Compound  Symmetry  Functional  Share of the lattice thermal conductivity that is tunnelling between modes at 300 K by the Boltzmann equation in r2SCAN+U [%]  Ratio of the best direction's lattice thermal conductivity to the worst's at 300 K by the Boltzmann equation in r2SCAN+U  Lattice thermal conductivity in its worst direction at 300 K by the Boltzmann equation in r2SCAN+U [W/(m K)]  Mean width of the phonons, as a share of their frequency, at 300 K by the Boltzmann equation in r2SCAN+U [%]  Mean lattice thermal conductivity at 300 K by the Boltzmann equation in r2SCAN+U [W/(m K)]
triclinic O12TeW3  P1  Boltzmann equation in r²SCAN+U  3.88  1.22  10.59  1.46  11.63